[r²SCAN] Li3WO4 in P2/c: unit cell volume (16 atoms) = 141.9 Å³
[LDA] intermetallic TiTaWAl in Pmmm: unit-cell volume (Z = 1) = 62.71 Å³
[r²SCAN] intermetallic ZrCuAu2 in Fm-3m: volume of the conventional unit cell (Z = 4) = 276.0 Å³, volume per atom = 17.25 Å³
[r²SCAN] intermetallic Y4AlBi in F-43m: cell volume V = 2807 Å³, number of atoms in the cell = 96, volume per atom = 29.24 Å³
[GGA-PBEsol] Co10MoCrW2Ti2 in Imm2: unit cell volume (Z = 2) = 372.2 Å³
[r²SCAN] GaSbSSe3 in P1: cell volume V (6 atoms) = 176.2 Å³, volume per atom = 29.37 Å³
[r²SCAN+U] pyrochlore Mn2Tl2O7: conventional cell volume (Z = 8) = 975.9 Å³, volume per atom = 11.09 Å³
[GGA-PBEsol] titanium niobium nitride TiNbN2 in I41/amd: unit cell volume = 158.9 Å³, number of formula units Z = 4
[r²SCAN+SOC] Sc4As3Se in Cmmm: unit cell volume (16 atoms) = 327.4 Å³, volume per atom = 20.46 Å³
[PBE+D3(BJ)] GeOS in P4/nmm: cell volume V (Z = 2) = 81.12 Å³
[r²SCAN] indium aluminum oxide InAlO3 in R-3: unit cell volume (hexagonal axes) = 315.8 Å³, number of atoms in the cell = 30
[PET-OMat-S (machine-learned potential)] intermetallic NbCr2Ga in Ama2: volume of the conventional unit cell = 224.7 Å³, number of formula units Z = 4
[r²SCAN] potassium yttrium neptunium oxide K2Y2NpO6 in C2/m: conventional cell volume (Z = 2) = 393.8 Å³, volume per atom = 17.90 Å³
[GGA-PBE] cadmium selenide CdSe in P63mc: cell volume = 595.0 Å³, number of atoms in the cell = 20
[r²SCAN] HfZrPd2Cu2Ga2 in P-4m2: volume of the conventional unit cell (8 atoms) = 124.5 Å³
[r²SCAN] cesium silver protactinium telluride CsAg2PaTe4 in C2/m: volume of the conventional unit cell = 578.2 Å³, number of atoms in the cell = 16
[r²SCAN] strontium niobium oxide SrNb6O16 in Amm2: cell volume V (Z = 2) = 593.9 Å³
[SCAN+rVV10] GaAlIn2SbAs3 in Cm: unit cell volume = 427.4 Å³, number of formula units Z = 2
[r²SCAN] La2Ir2Al3 in C2/m: cell volume (14 atoms) = 293.3 Å³
[SevenNet-l3i5 (machine-learned potential)] La3SiC2O9F3 in Amm2: conventional cell volume = 479.9 Å³, number of atoms in the cell = 36
[GGA-PBEsol] Zr4TiIn in P4/mmm: cell volume V (6 atoms) = 126.8 Å³
[PET-OMat-S (machine-learned potential)] intermetallic Ru2PtNiAl4 in P4/mmm: unit cell volume = 107.4 Å³, number of formula units Z = 1, volume per atom = 13.43 Å³
[r²SCAN] intermetallic Co18Ni14IrCu7 in R3m: cell volume (hexagonal axes, Z = 3) = 1302 Å³
[GGA-PBE] GeSi3C3Sn in Cm: conventional cell volume = 225.4 Å³, number of formula units Z = 2